Computed values

HfMnCo4 (F-43m)
functional: r²SCAN
unit cell volume: 307.9 Å³
number of atoms in the cell: 24
volume per atom: 12.83 Å³

BaCuInSn2 (Imm2)
functional: r²SCAN
unit cell volume (Z = 2): 266.6 Å³

gallium niobate (GaNbO4) (I-4)
functional: PBEsol+U
unit-cell volume: 284.5 Å³
number of atoms in the cell: 12

AlGe2Sb (I-42d)
functional: optB86b-vdW
unit cell volume (Z = 4): 433.9 Å³
volume per atom: 27.12 Å³

Fe4AgAl5 (P4/mmm)
functional: r²SCAN
conventional cell volume: 130.0 Å³
number of atoms in the cell: 10

In2AsSb (P3m1)
functional: PET-MAD-S 1.6 (machine-learned potential)
volume of the unit cell: 126.3 Å³
number of formula units Z: 1
volume per atom: 31.57 Å³

GdCu (Pm-3m)
functional: PBEsol
volume of the unit cell: 40.98 Å³
number of formula units Z: 1
volume per atom: 20.49 Å³

GeSiO4 (P21/c)
functional: rigid-ion Morse (force field)
unit cell volume (12 atoms): 106.5 Å³

iron oxyfluoride (FeOF) (P4_2/m)
functional: PBE+U
unit cell volume (Z = 4): 135.7 Å³

NaLuZn2F8 (I422)
functional: r²SCAN
cell volume: 288.2 Å³
number of atoms in the cell: 24

BiInSb2Te6 (Cm)
functional: PBE+D3(BJ)
unit cell volume: 634.5 Å³
number of atoms in the cell: 20

monoclinic violet tungsten oxide
functional: r2SCAN+U+rVV10
unit-cell volume: 881.1 Å³
number of formula units Z: 1
volume per atom: 13.15 Å³

NiFeCl4 (Imma)
functional: r2SCAN+rVV10
unit cell volume: 488.9 Å³
number of atoms in the cell: 24

RbSiON (Iba2)
functional: r²SCAN
cell volume: 476.2 Å³
number of atoms in the cell: 32
volume per atom: 14.88 Å³

åkermanite (dicalcium magnesium disilicate)
functional: LDA
unit cell volume (24 atoms): 292.1 Å³

1T-hafnium disulfide
functional: PBE+D3(BJ)
conventional cell volume: 64.86 Å³
number of atoms in the cell: 3

ErMn2Si2 (I4/mmm)
functional: r²SCAN
cell volume V: 154.9 Å³
number of atoms in the cell: 10
volume per atom: 15.49 Å³

InLiO (C2/m)
functional: rev-vdW-DF2
unit-cell volume: 408.2 Å³
number of atoms in the cell: 24

wurtzite AlN (P63mc)
functional: r2SCAN+D3(BJ)
unit cell volume (4 atoms): 41.15 Å³

Zn4PbGeO8 (F-43m)
functional: PET-MAD-S 1.6 (machine-learned potential)
volume of the unit cell (Z = 4): 631.8 Å³

B4AsP3 (P-43m)
functional: LAK
unit cell volume (8 atoms): 98.74 Å³

beta-tin
functional: rev-vdW-DF2
unit cell volume (4 atoms): 118.3 Å³

In2AgSn2 (P-3m1)
functional: HSE06
unit cell volume (5 atoms): 134.9 Å³

Pd2Cd (P6_3/mmc)
functional: r2SCAN-L
volume of the conventional unit cell (6 atoms): 101.6 Å³